PBEsol+DMFT at 600 K with a fixed double counting, paramagnetic gives Mn<sub>3</sub>Ir<sub>5</sub> in Cmmm a paramagnet's gap by DMFT of 0.0 eV, a largest instantaneous local moment along one axis by DMFT of 3.38 μB and a lasting local moment by DMFT of 3.08 μB.